According to r2SCAN+D4, TiI₂F₂ (Immm) has a density ρ of 4.11 g/cc.
According to DFT (PBEsol), TiMo3 (P2/m) has a density ρ of 9.134 g/cc, an average nearest-neighbor distance of 2.665 Å, an a of 2.749 Å, a cell parameter along the b axis of 4.391 Å, a c of 5.144 Å and a ∠(a, c) of the conventional cell of 100.6 °.
According to DFT (PBE), CaCrF4 (I4/mcm) has a density ρ of 3.44 g/cc, an E_hull (compound itself excluded from the hull) of 62 meV atom⁻¹ and an atomisation energy per atom of 4.86 eV atom⁻¹.
At the r2SCAN+rVV10 level, Nb₆LaS₈ (P3̄) shows a density ρ of 5.92 g/cc, an E_hull (compound itself excluded from the hull) of 71 meV atom⁻¹, an atomisation energy per atom of 6.01 eV atom⁻¹ and a D(E_F) of 0.36 per eV per atom.
At the r2SCAN+rVV10 level, InOF (Pbcm) shows a density ρ of 6.69 g/cc, an E_hull (compound itself excluded from the hull) of 36 meV atom⁻¹ and an atomisation energy per atom of 4.45 eV atom⁻¹. Experimentally, InOF (Fddd) has a density of 6.6 g/cm³.
At the r2SCAN meta-GGA level, NiNa₂C₂ (P3̄m1) shows a density ρ of 2.56 g/cc, an E_hull (compound itself excluded from the hull) of 75 meV atom⁻¹, an atomisation energy per atom of 4.33 eV atom⁻¹ and a D(E_F) of 0.10 per eV per atom.
According to PBE+D3(BJ), VW₃S₈ (P6̄m2) has a density ρ of 6.929 g/cc, an average nearest-neighbor distance of 2.390 Å, an a of 3.150 Å, a c of 23.95 Å and an average distance from the V site to its 6 nearest neighbors of 2.343 Å.
At the r2SCAN meta-GGA level, CaRbAs (P4/nmm) shows a density ρ of 3.16 g/cc.
According to r2SCAN meta-GGA, FeNaN (P4/nmm) has a density ρ of 4.31 g/cc, an atomisation energy per atom of 3.50 eV atom⁻¹ and a D(E_F) of 0.09 per eV per atom.
According to r2SCAN meta-GGA, ZrSr₂GeO₆ (Fm3̄m) has a density ρ of 5.81 g/cc and an atomisation energy per atom of 6.07 eV atom⁻¹.
At the r2SCAN meta-GGA level, CdSbAsO₆ (P312) shows a density ρ of 6.25 g/cc, an E_hull (compound itself excluded from the hull) of 18 meV atom⁻¹ and an atomisation energy per atom of 4.07 eV atom⁻¹.
At the DFT (PBE) level, GdKCs₄Te₄ (I222) shows a density ρ of 3.75 g/cc, an E_hull (compound itself excluded from the hull) of 25 meV atom⁻¹ and an atomisation energy per atom of 2.88 eV atom⁻¹.
According to r2SCAN meta-GGA, NiBaP (Cmce) has a density ρ of 5.59 g/cc, an atomisation energy per atom of 4.37 eV atom⁻¹ and a D(E_F) of 0.033 per eV per atom.
At the r2SCAN meta-GGA level, Ti₂ZnMgO₆ (R3) shows a density ρ of 4.55 g/cc, an E_hull (compound itself excluded from the hull) of 2 meV atom⁻¹ and an atomisation energy per atom of 5.91 eV atom⁻¹.
At the r2SCAN meta-GGA level, SrNaSb (P6₃/mmc) shows a density ρ of 4.11 g/cc and an atomisation energy per atom of 2.77 eV atom⁻¹.
According to r2SCAN+rVV10, KPt2AlO6 (P-31m) has a density ρ of 6.11 g/cc, an E_hull (compound itself excluded from the hull) of 29 meV atom⁻¹ and an atomisation energy per atom of 4.95 eV atom⁻¹.
At the r2SCAN+rVV10 level, MgPo (F4̄3m) shows a density ρ of 5.33 g/cc, an E_hull (compound itself excluded from the hull) of -367 meV atom⁻¹ and an atomisation energy per atom of 2.86 eV atom⁻¹. Experimentally, MgPo (NiAs type, P63/mmc) has a density of 6.7 g/cm³ (calculated from lattice parameters).
At the r2SCAN+rVV10 level, BiSnAsTe (R3m) shows a density ρ of 7.49 g/cc, an atomisation energy per atom of 3.04 eV atom⁻¹ and a D(E_F) of 0.02 per eV per atom.
At the r2SCAN+U level, rhombohedral LaFeO3 (R-3c) shows a density ρ of 6.63 g/cc and an E_hull (compound itself excluded from the hull) of 6 meV atom⁻¹. When LaFeO3 (orthorhombic perovskite, Pbnm, Pnma) is measured, the density is 6.705 g/cm³ (powder, XRD Rietveld refinement).
At the r2SCAN meta-GGA level, Ni₂BaF₆ (Fm3̄m) shows a density ρ of 4.84 g/cc, an E_hull (compound itself excluded from the hull) of 29 meV atom⁻¹ and an atomisation energy per atom of 4.74 eV atom⁻¹.
According to r2SCAN meta-GGA, H₃O₅ZnAs (P1) has a density ρ of 3.38 g/cc and an atomisation energy per atom of 3.81 eV atom⁻¹. Experiment gives H3O5ZnAs (koritnigite, P-1) a density of 3.56 g/cm³ (calculated from X-ray cell).
At the r2SCAN meta-GGA level, Cu4TiTe4 (R3m) shows a density ρ of 6.38 g/cc, an E_hull (compound itself excluded from the hull) of -7 meV atom⁻¹ and an atomisation energy per atom of 3.61 eV atom⁻¹.
At the r2SCAN meta-GGA level, InAgPt₂ (I4/mmm) shows a density ρ of 15.25 g/cc, an atomisation energy per atom of 4.53 eV atom⁻¹ and a D(E_F) of 0.265 per eV per atom.
According to DFT (PBEsol), CsFeC₃N₃ (R3m) has a density ρ of 3.67 g/cc.
According to r2SCAN meta-GGA, Ta₃N₂ (Cmcm) has a density ρ of 15.34 g/cc, an E_hull (compound itself excluded from the hull) of 311 meV atom⁻¹, an atomisation energy per atom of 7.54 eV atom⁻¹ and a D(E_F) of 0.31 per eV per atom.
At the r2SCAN+rVV10 level, LaNH₂Te (Pnma) shows a density ρ of 4.96 g/cc, an E_hull (compound itself excluded from the hull) of -7 meV atom⁻¹ and an atomisation energy per atom of 4.33 eV atom⁻¹.
According to r2SCAN+rVV10, BeNaSb (P6₃/mmc) has a density ρ of 3.74 g/cc, an E_hull (compound itself excluded from the hull) of 5 meV atom⁻¹ and an atomisation energy per atom of 2.89 eV atom⁻¹. When BeNaSb (P63/mmc) is measured, the density is 3.71 g/cm³ (Ni2In type, directly measured density).
According to r2SCAN+rVV10, CoB₂O₄F₂ (Cm) has a density ρ of 4.10 g/cc, an E_hull (compound itself excluded from the hull) of 104 meV atom⁻¹ and an atomisation energy per atom of 5.55 eV atom⁻¹.
According to r2SCAN+U, SrFe2O4 (P6322) has a density ρ of 4.10 g/cc.
At the DFT (PBEsol) level, cubic BaF₂ (+3% strain applied along the [110] axis) shows a density ρ of 4.913 g/cc, an average nearest-neighbor distance of 2.659 Å, a shortest Ba–neighbor distance in the first coordination shell of 2.659 Å, a longest center-to-vertex distance in the Ba coordination polyhedron of 2.703 Å and a mean transverse strain ε_trans of -0.914 %. Experimentally, BaF2 (Fm-3m) has a density of 4.89 g/cm³ (undoped).
According to r2SCAN meta-GGA, LiGaB2O5 (Pna21) has a density ρ of 3.07 g/cc, an E_hull (compound itself excluded from the hull) of 44 meV atom⁻¹ and an atomisation energy per atom of 5.86 eV atom⁻¹.
According to r2SCAN+U+rVV10, Mn₂O₃ (C2/m) has a density ρ of 4.96 g/cc and an E_hull (compound itself excluded from the hull) of 201 meV atom⁻¹. Experimentally, Mn2O3 (phase not stated) has a density of 4.89 g/cm³ (298 K).